| formula | space group | system | method | E_surf [J m-2] | lab value |
|---|---|---|---|---|---|
| La1 Lu1 Mg2 | Fm-3m | (1 0 0) slab | r2SCAN | 0.98 | - |
| La3 Pb1 | Pm-3m | (1 1 0) slab | PBE | 0.85 | - |
| BaNiC | Pnma | (100) surface | r2SCAN | 0.47 | - |
| alpha-elemental iron | - | (1 1 0) slab, 3.9 Å film | MEAM (force field) | 2.34 | Fe (α (bcc), Im-3m): mean surface energy 2.2 J/m² |